{"formula": "−2%-strained GaAs with one Cd atom knocked off its site", "xc": "PBEsol Born-Oppenheimer dynamics with relativistic knock-on kinematics", "least electron energy that displaces [keV]": 272}